Calculations on Ca2TiSnO6 in I4/m with PBEsol yield a cell volume V (Z = 2) of 236.4 Å³.

With r2SCAN, we obtain for Ca2NF in R-3m a cell volume V (hexagonal axes, Z = 3) of 183.5 Å³.

With r2SCAN, we obtain for Fe5Co3 in Imm2 a cell volume V of 182.9 Å³ and a number of formula units Z of 2.

With PET-MAD-S 1.6 (machine-learned potential), we obtain for Cu2O in Pn-3m a cell volume V (6 atoms) of 76.31 Å³.